[r2SCAN+rVV10] C22H12F8N6NiO2 [P-1]: ΔE_hull = 315 meV per atom, E_coh = 5.20 eV/atom, mass per unit volume = 2.03 g/cm^3